Calculated properties

r2SCAN+U run on tetragonal chromium molybdenum oxide CrMo2O6 (space group P42/mnm, #136) finished: calculated density = 5.75 g/cm^3, decomposition energy (negative if stable) = 4 meV/atom
HSE06 run on tetragonal Fe-Ir compound FeIr7 (space group I4/mmm, #139), Pt substituting for Fe, 1 out of 4 (remark: doubtful: it includes the strain energy of another functional's geometry) finished: ΔE_sub = 1.4 eV
r²SCAN run on orthorhombic rubidium manganese scandium sulfide RbMnScS3 (space group Cmcm, #63) finished: E above hull = 17 meV/atom, cohesive energy per atom = 4.52 eV/atom, calculated density = 3.22 g/cm^3
r2SCAN+rVV10 run on Ag3CuIn4Te8 (space group P-4), (101) surface, ending in Ag over Ag and 2 Te, from the bulk band edges finished: surface IP = 5.1 eV